| Compound | Space group | Method | Remark | Result | experiment |
|---|---|---|---|---|---|
| Sc$_{2}$Fe$_{12}$P$_{7}$ | Pm, No. 6 | r²SCAN | - | density 6.31 g/cm3 | - |
| Y2NpO6 | Immm | r2SCAN+rVV10 | - | density 7.63 g/cm3; E$_{hull}$ (compound itself excluded from the hull) -19 meV atom⁻¹; atomisation energy per atom 7.02 eV/atom | - |
| AlGeSe$_{3}$ | P$\bar{3}$1m, No. 162 | r²SCAN | - | density 4.53 g/cm3; E$_{hull}$ (compound itself excluded from the hull) 21 meV atom⁻¹; atomisation energy per atom 3.64 eV/atom | - |
| glassy Al$_{0.32}$Hf$_{0.31}$Si$_{0.26}$Sc$_{0.11}$O$_{1.78}$ | - | r2SCAN+rVV10 | a learned potential made the glass | density 5.09 g/cm3 | - |
| amorphous Al68Si20Lu12 oxynitride with 37% N | - | r2SCAN+rVV10 | a learned potential made the glass | density 4.039 g/cm3; Young modulus 173 GPa; average cation coordination number 4.44; mean nearest-neighbour bond distance 1.886 Å; formation energy per atom -2.49 eV/atom | - |
| Tl$_{3}$PbNi$_{4}$O$_{14}$ | Pmma, No. 51 | r²SCAN | - | density 9.01 g/cm3; E$_{hull}$ (compound itself excluded from the hull) 19 meV atom⁻¹; atomisation energy per atom 3.94 eV/atom; DOS(E$_{F}$) 0.16 per eV per atom | - |
| Sr$_{3}$ZnO | Pm$\bar{3}$m, No. 221 | r2SCAN+rVV10 | - | density 4.23 g/cm3 | - |
| CaNbO$_{2}$N (calcium niobium oxynitride) | Pmc2$_{1}$, No. 26 | r²SCAN | - | density 4.80 g/cm3; E$_{hull}$ (compound itself excluded from the hull) 7 meV atom⁻¹; atomisation energy per atom 6.34 eV/atom | - |
| non-crystalline Co$_{0.83}$B$_{0.17}$ | - | r²SCAN | a learned potential made the glass | density 8.483 g/cm3; mean coordination number ⟨r⟩ 12.225; mean nearest-neighbour bond distance 2.418 Å; formation energy per atom 0.051 eV/atom | - |
| Cu$_{3}$GeSi$_{2}$O$_{9}$ | Pmma, No. 51 | r2SCAN+U | - | density 4.37 g/cm3; E$_{hull}$ (compound itself excluded from the hull) 29 meV atom⁻¹ | - |
| Zn$_{3}$(AsO$_{4}$)(BO$_{3}$) | Pna2$_{1}$, No. 33 | r²SCAN | - | density 4.94 g/cm3; E$_{hull}$ (compound itself excluded from the hull) 22 meV atom⁻¹; atomisation energy per atom 4.55 eV/atom | - |
| RbC9 | Cmme | r²SCAN | - | density 2.49 g/cm3; E$_{hull}$ (compound itself excluded from the hull) 0 meV atom⁻¹; atomisation energy per atom 6.98 eV/atom; DOS(E$_{F}$) 0.19 per eV per atom | - |
| ordered Hg$_{0.5}$Cd$_{0.25}$Zn$_{0.25}$S | I$\bar{4}$2m, No. 121 | r²SCAN | - | density 6.11 g/cm3; E$_{hull}$ (compound itself excluded from the hull) 25 meV atom⁻¹; atomisation energy per atom 2.44 eV/atom | - |
| LiSb$_{3}$Te$_{2}$ | P$\bar{3}$m1, No. 164 | GGA-PBEsol | - | density 6.25 g/cm3; E$_{hull}$ (compound itself excluded from the hull) 67 meV atom⁻¹ | - |
| Zn$_{11}$I$_{2}$O$_{18}$ | P$\bar{3}$, No. 147 | r²SCAN | - | density 5.94 g/cm3; E$_{hull}$ (compound itself excluded from the hull) 104 meV atom⁻¹; atomisation energy per atom 3.40 eV/atom | - |
| Ca$_{6}$InN$_{5}$ | P6$_{3}$/mcm, No. 193 | r²SCAN | elastically unstable | density 3.18 g/cm3 | - |
| amorphous In84W16 oxide | - | r2SCAN+rVV10 | a learned potential made the glass | density 7.014 g/cm3; Young modulus 95.434 GPa; average cation coordination number 5.728; mean nearest-neighbour bond distance 2.120 Å; formation energy per atom -1.894 eV/atom | - |
| La2AsSb | Imma | GGA-PBEsol | - | density 6.348 g/cm3; average distance from each atom to its closest neighbor 3.110 Å; lattice parameter a 8.875 Å; b lattice parameter 12.57 Å; c-axis lattice parameter 8.903 Å | - |
| full-Heusler Fe$_{2}$MnSi | - | OFR2 | - | density 7.62 g/cm3; DOS(E$_{F}$) 0.69 per eV per atom | - |
| LuYCo$_{2}$C$_{2}$ | P4$_{2}$/mcm, No. 132 | r²SCAN | - | density 7.61 g/cm3; E$_{hull}$ (compound itself excluded from the hull) 3 meV atom⁻¹; atomisation energy per atom 5.90 eV/atom; DOS(E$_{F}$) 0.28 per eV per atom | - |
| Ba$_{7}$H$_{12}$ | P$\bar{6}$, No. 174 | r²SCAN | - | density 4.29 g/cm3; E$_{hull}$ (compound itself excluded from the hull) 59 meV atom⁻¹; atomisation energy per atom 2.77 eV/atom | - |
| Ca2MgAg4Zn3 | P-4m2 | r²SCAN | - | density 5.865 g/cm3; average distance from each atom to its closest neighbor 2.740 Å; lattice parameter a 4.182 Å; c-axis lattice parameter 11.85 Å; average distance from the Zn site to its first coordination shell 2.653 Å | - |
| Cs2Sn(IO3)6 | R-3 | r²SCAN | - | density 5.05 g/cm3; E$_{hull}$ (compound itself excluded from the hull) -19 meV atom⁻¹; atomisation energy per atom 3.08 eV/atom | - |
| ordered ZnSn$_{0.5}$Ge$_{0.5}$N$_{2}$ | Pc, No. 7 | r2SCAN+rVV10 | - | density 6.37 g/cm3; E$_{hull}$ (compound itself excluded from the hull) 4 meV atom⁻¹; atomisation energy per atom 4.01 eV/atom | - |
| Ba$_{5}$Ga$_{5}$Bi | P$\bar{6}$m2, No. 187 | r²SCAN | - | density 5.98 g/cm3; E$_{hull}$ (compound itself excluded from the hull) 16 meV atom⁻¹; atomisation energy per atom 3.10 eV/atom; DOS(E$_{F}$) 0.23 per eV per atom | - |
| SrTe | P63/mmc | r²SCAN | - | density 4.68 g/cm3; E$_{hull}$ (compound itself excluded from the hull) 63 meV atom⁻¹; atomisation energy per atom 4.01 eV/atom | SrTe (Fm-3m): cohesive energy 165 kcal/mol, or 3.58 eV per atom; SrTe (rock-salt, Fm-3m): density 4.83 g/cm³ |
| Sr$_{2}$ZnRuO$_{6}$ | C2/m, No. 12 | r²SCAN | - | density 5.94 g/cm3 | - |
| glassy O-La-Hf (18.2 at.% La and 18.2 at.% Hf, balance O) | - | r2SCAN+rVV10 | a learned potential made the glass | density 7.65 g/cm3 | - |
| SrLa$_{2}$Ni | R3m, No. 160 | r²SCAN | - | density 4.64 g/cm3 | - |
| CaYMnFeC$_{4}$ | Pmm2, No. 25 | r²SCAN | - | density 4.70 g/cm3; atomisation energy per atom 5.77 eV/atom; DOS(E$_{F}$) 0.232 per eV per atom | - |
| Zr$_{7}$B$_{3}$ | R$\bar{3}$m, No. 166 | r²SCAN | - | density 6.31 g/cm3; E$_{hull}$ (compound itself excluded from the hull) 30 meV atom⁻¹; atomisation energy per atom 6.29 eV/atom; DOS(E$_{F}$) 0.50 per eV per atom | - |
| Ca$_{4}$PTe$_{2}$Cl | I4/mmm, No. 139 | r²SCAN | - | density 3.391 g/cm3; average distance from each atom to its closest neighbor 2.943 Å; lattice parameter a 6.072 Å; c-axis lattice parameter 12.80 Å; mean P-site bond distance (CN = 6) 2.947 Å | - |